First-principles data

1. Y2MgPd4Ga3 [P-4m2]: r2SCAN permittivity at 633 nm (ε1) -9.3, permittivity at 633 nm (ε2) 9.9
2. Cu$_{2}$SO$_{4}$ (dicopper sulfate) [C2/c, No. 15]: HSE06 electronic permittivity 2.95, refractive index 1.72, birefringence 0.063, reflectance below the gap 0.070, electronic polarisability 8.53 Å³ per formula unit